DFT results

WC predicts that Cd$_2$TeS (space group P$\bar{4}$m2, No. 115) (remark: doubtful: it includes the strain energy of another functional's geometry) has a mixing enthalpy with respect to F$\bar{4}$3m CdTe and F$\bar{4}$3m CdS of 37.47 meV per atom.